Calculated properties

AgAl₃ in No. 47, keeping the NiAl₃ lattice / DFT-r2SCAN (remark: without LO-TO splitting) / top zone-centre optical mode 431 cm-1
InAlSb₂ in No. 160, at T = 300 K / r²SCAN+rVV10 / wavenumber below which vibrational modes carry 50% of the heat current 40 cm-1 / wavenumber below which vibrational modes carry 90% of the heat current 84 cm-1
monolayer WSe₂/Pb (100) interface / r²SCAN+rVV10 with HSE06 band edges (remark: this method failed a lab check: a barrier's change between two contacts, against spectra) / n-type Schottky barrier 0.649 eV / p-type Schottky barrier 1.10 eV
KAg2HfF8 in P-1 / DFT-r2SCAN / calculated direct band gap 0.56 eV / calculated electronic band gap E_g with SOC included 0.55 eV
SrAgP in No. 194, Sr on the Ag site / r²SCAN with HSE06 band edges / (+/0) charge transition level above the VBM 0.89 eV / (+/0) charge transition level below the CBM 0.00 eV
Ca₄Pt₂In₅ in No. 10 / DFT-r2SCAN / Pt 5d orbital occupancy per atom 9.4 / occupied Pt 5d band center relative to the Fermi level -2.93 eV / In 5s orbital occupancy per atom 1.4 / occupied In 5s band center relative to the Fermi level -5.27 eV / In 5p orbital occupancy per atom 2.3 / occupied In 5p band center relative to the Fermi level -2.19 eV
NbMnCo in No. 74 / DFT-r2SCAN / absorption cross section per unit volume of a small sphere in water from 400 to 700 nm 9.5 μm²/μm³ / absorption cross section per unit volume of a small sphere in water from 700 to 1350 nm 3.3 μm²/μm³
Sr3La(CN2)2F5 in Cm / DFT-r2SCAN / 44 component of the elastic stiffness tensor in Voigt notation 36.3 GPa / 55 component of the elastic stiffness tensor in Voigt notation 34.8 GPa / 66 component of the elastic stiffness tensor in Voigt notation 19.2 GPa / 15 component of the elastic stiffness tensor in Voigt notation 0.6 GPa / 25 component of the elastic stiffness tensor in Voigt notation 5.8 GPa / 35 component of the elastic stiffness tensor in Voigt notation 1.3 GPa